PBE0 gives monoclinic ZrO2 (space group P21/c) a magnetic moment of 0.00 μB/atom.